Computed values

r²SCAN+rVV10 predicts that hexagonal MgGeO2 (P63mc, no. 186) has a unit cell volume of 109.4 Å³ and a number of formula units Z of 2.

PET-OMat-S (machine-learned potential) gives cubic SnCuNiSc (F-43m, no. 216) a unit cell volume (Z = 4) of 252.7 Å³.

r²SCAN+rVV10 gives rhombohedral Al4PtLaGe2 (R-3m, no. 166) a unit cell volume (hexagonal axes) of 487.7 Å³ and a number of atoms in the cell of 24.

r2SCAN predicts that B20 manganese monogermanide has a unit cell volume of 114.5 Å³, a number of formula units Z of 4 and a volume per atom of 14.31 Å³.

PBEsol predicts that KF (Fm-3m) has a unit cell volume of 149.2 Å³ and a number of formula units Z of 4.

PET-OMat-S (machine-learned potential) predicts that tetragonal Ni2BaP2 (I4/mmm, no. 139) has a unit cell volume of 186.1 Å³, a number of atoms in the cell of 10 and a volume per atom of 18.61 Å³.

LDA predicts that Hf3ZrO8 (C2/m) has a unit cell volume of 292.8 Å³ and a number of formula units Z of 2.

MACE-MPA-0+D3(BJ) (machine-learned potential) predicts that CdZnTe2 (R3m) has a unit cell volume (hexagonal axes, 12 atoms) of 381.4 Å³.

PBE gives BaHF (F-43m) a unit cell volume of 249.3 Å³ and a number of formula units Z of 4.

HSEsol predicts that trigonal Mo2Mg4O9 (P-3c1, no. 165) has a unit cell volume of 305.7 Å³ and a number of formula units Z of 2.

PBEsol predicts that orthorhombic BeCd3SeTe3 (Pmm2, no. 25) has a unit cell volume of 234.1 Å³ and a number of formula units Z of 1.

vdW-DF-C09 gives hexagonal niobium phosphide (P-6m2, no. 187) a unit cell volume of 31.55 Å³, a number of formula units Z of 1 and a volume per atom of 15.77 Å³.

r²SCAN+U gives orthorhombic Pa2Pt2Y2Ce7O24 (Immm, no. 71) a unit cell volume of 981.2 Å³ and a number of atoms in the cell of 74.

vdW-DF2 gives orthorhombic La2MgO4 (Cmce, no. 64) a unit cell volume (Z = 4) of 414.5 Å³ and a volume per atom of 14.80 Å³.

PET-MAD-S 1.6 (machine-learned potential) predicts that HgTe (F-43m) has a unit cell volume of 284.8 Å³ and a number of atoms in the cell of 8.

optB88-vdW gives tetragonal ZnCs2Cl5 (P4/mmm, no. 123) a unit cell volume of 251.5 Å³ and a number of atoms in the cell of 8.

PBEsol predicts that hexagonal Ga3InZn2Mg12 (P-6, no. 174) has a unit cell volume of 357.3 Å³ and a number of atoms in the cell of 18.

r²SCAN+U gives cubic MgMoO6Se (P213, no. 198) a unit cell volume of 558.4 Å³ and a number of atoms in the cell of 36.

r2SCAN predicts that orthorhombic LaSr2O3 (Immm, no. 71) has a unit cell volume of 204.6 Å³, a number of formula units Z of 2 and a volume per atom of 17.05 Å³.

r2SCAN gives L10 CdPd a unit cell volume (2 atoms) of 33.80 Å³.

PBE gives orthorhombic Fe4MgBa2Si4 (Cmcm, no. 63) a unit cell volume (Z = 4) of 815.8 Å³.

SevenNet-0 (machine-learned potential) gives cubic PbNiRuCd (F-43m, no. 216) a unit cell volume of 272.9 Å³ and a number of atoms in the cell of 16.

r²SCAN+D3 predicts that tetragonal NF6H (I-4m2, no. 119) has a unit cell volume of 201.9 Å³, a number of atoms in the cell of 16 and a volume per atom of 12.62 Å³.

r2SCAN gives monoclinic MoZrO5 (Pm, no. 6) a unit cell volume (7 atoms) of 95.01 Å³ and a volume per atom of 13.57 Å³.

r²SCAN+rVV10 predicts that CrIr2O7 (C2221) has a unit cell volume (40 atoms) of 407.6 Å³.

r²SCAN+U+rVV10 predicts that orthorhombic CrNa3Cl5 (Cmmm, no. 65) has a unit cell volume (36 atoms) of 850.7 Å³.

PET-OMat-S (machine-learned potential) predicts that D019 SnNi3 has a unit cell volume (8 atoms) of 103.2 Å³.

PET-OMat-S (machine-learned potential) gives monoclinic Al3GaP3Sb (Cm, no. 8) a unit cell volume of 368.5 Å³ and a number of atoms in the cell of 16.

r2SCAN predicts that rhombohedral Be6CN3 (R-3, no. 148) has a unit cell volume (hexagonal axes) of 491.4 Å³ and a number of atoms in the cell of 60.

HSE06 gives PbFCl-type strontium chlorofluoride a unit cell volume of 120.1 Å³ and a number of formula units Z of 2.

r²SCAN+D3(BJ) gives rhombohedral selenium (R-3, no. 148) a unit cell volume (hexagonal axes, 18 atoms) of 491.2 Å³.

rev-vdW-DF2 predicts that tetragonal Nb2S (P4/nmm, no. 129) has a unit cell volume (6 atoms) of 102.1 Å³.